r2SCAN run on Pb3Zr2TiO9 (space group Cm) finished: effective mass of electrons = 1.70 mₑ
r2SCAN run on CaP7 (space group P2_1/c, No. 14) finished: effective mass of electrons = 0.72 mₑ